Calculated properties

Calculations on Cu3PtRh2 [No. 38] (shear strain of +4.5% between the [100] and [010] directions) with r2SCAN meta-GGA yield an avg. NN distance rNN of 2.573 angstrom, a minimum distance from Pt to its nearest neighbors of 2.620 angstrom and a maximum distance from Pt to its first-shell neighbors of 2.740 angstrom.
With HSE06 hybrid DFT, we obtain for In2K3Br5 [No. 139] (shear strain of +1.12% between the [110] and [001] directions) an avg. NN distance rNN of 3.332 angstrom, a minimum distance from K to its nearest neighbors of 3.327 angstrom and a maximum distance from K to its first-shell neighbors of 3.344 angstrom.
Calculations on InHg2AgSc4 [No. 166] (fixed Sc4AgZn2In cell) with r2SCAN meta-GGA yield an avg. NN distance rNN of 2.905 angstrom and a mean distance d_avg of the 14 nearest atoms from the Hg site of 3.157 angstrom.
With r2SCAN meta-GGA, we obtain for orthorhombic Bi2Se3 [Pnma] (+1.5% uniaxial strain along [010], other dimensions held) an avg. NN distance rNN of 2.770 angstrom, a minimum distance from Se to its nearest neighbors of 2.709 angstrom and a maximum distance from Se to its first-shell neighbors of 3.237 angstrom.
Calculations on NiVSi [No. 62] (ε = +2.4% along [001], all other strain components zero) with r2SCAN meta-GGA yield an avg. NN distance rNN of 2.352 angstrom, a minimum distance from Si to its nearest neighbors of 2.270 angstrom and a maximum distance from Si to its first-shell neighbors of 2.566 angstrom.
With r2SCAN meta-GGA, we obtain for Ti2Nb3Co5 [P4/mmm] (on the lattice of Ti2Nb3Ru5) an avg. NN distance rNN of 2.686 angstrom and a mean distance d_avg of the 14 nearest atoms from the Co site of 2.883 angstrom.
With r2SCAN+rVV10, we obtain for VMoW2Te8 [No. 156] (under biaxial strain of +1.5% in the (0001) plane, other dimensions fixed) an avg. NN distance rNN of 2.733 angstrom, a minimum distance from Mo to its nearest neighbors of 2.738 angstrom and a maximum distance from Mo to its first-shell neighbors of 2.739 angstrom.
Calculations on Sr3GeO(100) [No. 62] (10.6 Å thick layer) with HSE06 hybrid DFT yield an avg. NN distance rNN of 2.636 angstrom, a distance between the top and bottom atomic planes of the slab of 9.723 angstrom and a smallest interatomic separation of 2.435 angstrom.
Calculations on PbPtSe [No. 29] (fixed PtSnSe cell) with r2SCAN meta-GGA yield an avg. NN distance rNN of 2.584 angstrom and a mean distance d_avg of the 4 nearest atoms from the Pb site of 2.716 angstrom.
With r2SCAN meta-GGA, we obtain for Au4NiY5(101) [No. 123] (6.9 Å thick layer) an avg. NN distance rNN of 2.834 angstrom, a distance between the top and bottom atomic planes of the slab of 5.993 angstrom and a smallest interatomic separation of 2.432 angstrom.
Calculations on AuPdTi [No. 107] (under biaxial strain of -1.5% in the (110) plane, other dimensions fixed) with r2SCAN meta-GGA yield an avg. NN distance rNN of 2.688 angstrom, a minimum distance from Ti to its nearest neighbors of 2.677 angstrom and a maximum distance from Ti to its first-shell neighbors of 2.886 angstrom.
With DFT (PBEsol), we obtain for ZrGe2C3 [No. 44] (fixed ZrSi2C3 cell) an avg. NN distance rNN of 1.946 angstrom and a mean distance d_avg of the 4 nearest atoms from the Ge site of 1.926 angstrom.
With DFT (PBEsol), we obtain for a (110) film of Sc5GeS4 (about 12 Å thick ({210} on the underlying cubic axes), with Y for the outermost Sc) an avg. NN distance rNN of 2.541 angstrom, a thickness between the outermost atoms of 10.93 angstrom and a first-neighbor distance from a substitutional site to the film's host atoms of 2.532 angstrom.
Calculations on SnAu5(10-10) [No. 155] (7.4 Å thick layer) with DFT (PBEsol) yield an avg. NN distance rNN of 2.743 angstrom, a distance between the top and bottom atomic planes of the slab of 6.401 angstrom and a smallest interatomic separation of 2.629 angstrom.
Calculations on the (001) surface of TiNb2 [Cmcm] (7.1 Å film) with r2SCAN meta-GGA yield an avg. NN distance rNN of 2.696 angstrom, a distance between the top and bottom atomic planes of the slab of 4.700 angstrom and a smallest interatomic separation of 2.623 angstrom.
Calculations on AlGa4P5 [No. 160] (under biaxial strain of +2.4% in the (0001) plane, other dimensions fixed) with r2SCAN meta-GGA yield an avg. NN distance rNN of 2.380 angstrom, a minimum distance from Al to its nearest neighbors of 2.382 angstrom and a maximum distance from Al to its first-shell neighbors of 2.403 angstrom.
With r2SCAN meta-GGA, we obtain for Zn2HfSc(110) [No. 225] (4.6 Å thick layer) an avg. NN distance rNN of 2.716 angstrom, a distance between the top and bottom atomic planes of the slab of 3.191 angstrom and a smallest interatomic separation of 2.553 angstrom.
Calculations on NaPN2 [I-42d] (on the lattice of CuPN2) with r2SCAN meta-GGA yield an avg. NN distance rNN of 1.745 angstrom and a mean distance d_avg of the 4 nearest atoms from the Na site of 2.174 angstrom.
Calculations on MgCaSeS [No. 38] (ε = -3.6% along [010], all other strain components zero) with HSE06 hybrid DFT yield an avg. NN distance rNN of 2.558 angstrom, a minimum distance from Ca to its nearest neighbors of 2.716 angstrom and a maximum distance from Ca to its first-shell neighbors of 2.986 angstrom.
With r2SCAN meta-GGA, we obtain for calcium metagermanate (CaGeO3) [No. 221] (fixed CaSiO3 cell) an avg. NN distance rNN of 1.933 angstrom and a mean distance d_avg of the 6 nearest atoms from the Ge site of 1.785 angstrom.
Calculations on PbGaV4 [No. 123] (fixed V4GaGe cell) with r2SCAN meta-GGA yield an avg. NN distance rNN of 2.546 angstrom and a mean distance d_avg of the 10 nearest atoms from the Pb site of 2.744 angstrom.
Calculations on Sc3GaN4 [I4/mmm] (on the lattice of Sc3InN4) with HSE06 hybrid DFT yield an avg. NN distance rNN of 2.259 angstrom and a mean distance d_avg of the 6 nearest atoms from the Ga site of 2.260 angstrom.
Calculations on SnNi6Se2(100) [No. 107] (5.5 Å thick layer) with r2SCAN meta-GGA yield an avg. NN distance rNN of 2.362 angstrom, a distance between the top and bottom atomic planes of the slab of 4.239 angstrom and a smallest interatomic separation of 2.252 angstrom.
Calculations on the (11-20) surface of MgPt2Zn2Ga2 [R-3m] (6.5 Å film) with r2SCAN meta-GGA yield an avg. NN distance rNN of 2.551 angstrom, a distance between the top and bottom atomic planes of the slab of 5.051 angstrom and a smallest interatomic separation of 2.443 angstrom.
With HSE06 hybrid DFT, we obtain for FeGaCu2O4 [No. 187] (shear strain of +1.5% between the [1-100] and [0001] directions) an avg. NN distance rNN of 1.886 angstrom, a minimum distance from Fe to its nearest neighbors of 2.021 angstrom and a maximum distance from Fe to its first-shell neighbors of 2.024 angstrom.
Calculations on Co5Ta4(100) [No. 139] (16.0 Å thick layer) with DFT (PBEsol) yield an avg. NN distance rNN of 2.477 angstrom, a distance between the top and bottom atomic planes of the slab of 15.04 angstrom and a smallest interatomic separation of 2.436 angstrom.
Calculations on Ni2Y2Te [No. 187] (under biaxial strain of +2% in the (0001) plane, other dimensions fixed) with r2SCAN meta-GGA yield an avg. NN distance rNN of 2.778 angstrom, a minimum distance from Te to its nearest neighbors of 3.218 angstrom and a maximum distance from Te to its first-shell neighbors of 3.218 angstrom.
With r2SCAN meta-GGA, we obtain for scandium oxide (Sc2O3) [No. 12] (shear strain of +3.6% between the [001] and [010] directions) an avg. NN distance rNN of 2.034 angstrom, a minimum distance from Sc to its nearest neighbors of 1.999 angstrom and a maximum distance from Sc to its first-shell neighbors of 2.382 angstrom.
Calculations on Ag5CaSi [No. 123] (fixed CaPd5Si cell) with r2SCAN meta-GGA yield an avg. NN distance rNN of 2.573 angstrom and an average Ag-site bond length (first coordination sphere) of 2.718 angstrom.
With r2SCAN meta-GGA, we obtain for Zn2PdMg4 [No. 166] (fixed Mg4PdAu2 cell) an avg. NN distance rNN of 2.738 angstrom and a mean distance d_avg of the 11 nearest atoms from the Zn site of 2.872 angstrom.
Calculations on HgFeLa2O6 [No. 148] (fixed La2FeZnO6 cell) with r2SCAN meta-GGA yield an avg. NN distance rNN of 1.970 angstrom and a mean distance d_avg of the 6 nearest atoms from the Hg site of 2.192 angstrom.
With DFT (PBEsol), we obtain for Y2HfN2S2 [I4/mmm] (on the lattice of La2HfN2S2) an avg. NN distance rNN of 2.410 angstrom and a mean distance d_avg of the 14 nearest atoms from the Y site of 3.081 angstrom.